Computed values

Q: What does r²SCAN+rVV10 give for Nb/Te site exchange in monoclinic Nb2Te3 in C2/m (charge: 0)?
A: The energy to exchange two nearby atoms is 4.88 eV.